First-principles data

r2SCAN + SOC gives tetragonal CoCuP [P4/nmm] a Co orbital moment for magnetization along the c axis of -0.012 Bohr magnetons and an orbital contribution to the Co magnetic moment with spins oriented along the a axis of 0.001 Bohr magnetons.
r2SCAN+U gives tetragonal Na2NpGeO6 [P42/m] a magnitude of ms(Np) with SOC of 0.77 Bohr magnetons and a spin contribution to the total magnetic moment with SOC of 0.93 μB per formula unit.
r2SCAN+rVV10 predicts that monoclinic CuClF10 [P21/c] has a me* of 2.90 m_0.
r2SCAN with HSE06 band edges predicts that C substituting for O (C_O) in orthorhombic Sr2PO3N [Pnma] (8d site (0.23, 0.53, 0.33)) has a zero-phonon line for hole capture in charge state -2 of 3.13 eV, a relaxation energy E_rel (hole capture, initial charge -2) of 0.94 eV, a mean energy of the phonons coupled to hole capture by a centre of charge -2 of 67 meV, a lower bound on the Huang–Rhys factor S for hole capture in charge state -2 of 14.0, a classical activation barrier to radiationless hole capture at a centre of charge -2 of 1.29 eV and a PL band maximum ħω_max for radiative capture of a VBM hole in charge state -2 of 2.20 eV.
TASK gives monoclinic Cd2Ge2PAs3 [C2] a theoretical Eg (direct) of 0.803 eV.
PBEsol+DMFT gives D019 WCo3 [P63/mmc] a max. long-lived d moment (PM state) of 0.234 Bohr magnetons, a highest instantaneous on-site magnetic moment of the d electrons of 1.462 Bohr magnetons and a quasiparticle mass enhancement of 1.520.
r2SCAN+rVV10 predicts that monoclinic KGaSe2 [C2/c] has an energy separation between the two highest valence bands of 0.00 eV.
HSE06 gives a vacancy of N next to a vacancy of Si in Si2N2O [Cmc21] (remark: v_N–v_Si(-3) can rearrange into a lower defect; v_N–v_Si(-3) may not be converged; v_N–v_Si can rearrange into a lower defect) a μ_spin(q = -3) of 0 Bohr magnetons.
r2SCAN+rVV10 gives hexagonal Sr4OBr6 [P63mc] (300 K) a lattice contribution to the thermal conductivity of 0.83 W m⁻¹ K⁻¹, a kL (no isotope scattering) of 0.84 W m⁻¹ K⁻¹, a phonon thermal conductivity κph in grains of size 100 nm of 0.71 W m⁻¹ K⁻¹, a lattice thermal diffusivity of 0.60 mm²/s, a volumetric heat capacity at constant volume of 1.39 MJ/(m³ K) and an anharmonic phonon linewidth as a percentage of phonon frequency (weighted by heat capacity) of 3.1.
HSE06 + SOC predicts that Al0.4375Ga0.5625As0.6875P0.3125/GaAs0.1875P0.8125 on GaP(110) has a conduction band lineup (GaAs0.1875P0.8125 measured from Al0.4375Ga0.5625As0.6875P0.3125) of 0.376 eV, a valence band lineup (Al0.4375Ga0.5625As0.6875P0.3125 measured from GaAs0.1875P0.8125) of 0.151 eV, a theoretical band gap Eg of Al0.4375Ga0.5625As0.6875P0.3125 of 1.499 eV and a theoretical band gap Eg of GaAs0.1875P0.8125 of 2.025 eV.
optPBE-vdW gives tetragonal MnAl2 [P4/mmm] (in the unit cell of MnGa2) a stiffness matrix element C12 of -1.03 GPa, a stiffness matrix element C13 of 37.54 GPa, a stiffness matrix element C33 of 297.5 GPa, a stiffness matrix element C44 of 66.78 GPa, a largest local spin magnetic moment μ_spin of 1.506 Bohr magnetons and a ν_VRH of 0.205.
r2SCAN with HSE06 band edges gives an Y self-interstitial (Y_i) in M-type YTaO4 an unpaired-electron count n_unp at a net charge of +3 of 0.00, an unpaired-electron count n_unp at a net charge of +2 of 1, an unpaired-electron count n_unp at a net charge of +1 of 0.00, an unpaired-electron count n_unp at a net charge of 0 of 1 and an unpaired-electron count n_unp at a net charge of -2 of 1.
PET-OMAD-S (machine-learned potential) predicts that hexagonal Ta2RuN3 [P-62m] has a volume of 10.9 Å3/atom.
r2SCAN+rVV10 predicts that the TaN (100)/ML arsenene junction has an interlayer distance of 2.647 Å, a work function Φ of the contact of 3.119 eV and a VL shift on addition of the two-dimensional layer of 0.814 eV.
r²SCAN gives orthorhombic ScMg2Sn2 [Cmcm] a DOS(EF) (with SOC) of 0.34 per eV per atom.
r2SCAN+rVV10 predicts that monoclinic PbTeO3 [P21/m] has a B0 of 42 GPa.